Calculated properties

Calculations on triclinic W$_3$O$_8$(SO$_4$) [P1, No. 1] with HSE06+D3 yield a cell volume of 408.3 Å³ and a number of formula units Z of 2.
With GGA-PBEsol, we obtain for monoclinic Co$_2$Pt$_5$IrSi$_8$ [Cm, No. 8] a volume of the unit cell of 443.9 Å³, a number of atoms in the cell of 32 and a volume per atom of 13.87 Å³.
Calculations on tetragonal PtS [P4$_2$/mmc, No. 131] with SevenNet-0 (machine-learned potential) yield a unit cell volume of 76.60 Å³ and a number of atoms in the cell of 4.
With GGA-PBEsol, we obtain for Ag [Fm-3m] a conventional cell volume of 66.48 Å³ and a number of atoms in the cell of 4.